Q: What does r²SCAN give for hexagonal Cu4 Ge2 Mn3 (space group P-62m)?
A: The magnetisation is 1.04 T and the spin polarisation at Fermi level is 9 %.

Task: estimate the r2SCAN+U result for triclinic Ag2 Ba1 Br8 Np1 (space group P-1).
Answer: magnetisation 0.083 T

Task: estimate the r²SCAN result for Mn2RhGe (space group F-43m).
Answer: magnetisation 0.065 T and spin polarisation at Fermi level -28 %

Q: What does r²SCAN give for trigonal As2 Mg2 Pu1 (space group P-3m1)?
A: The magnetisation is 0.60 T and the spin polarisation at Fermi level is 94 %.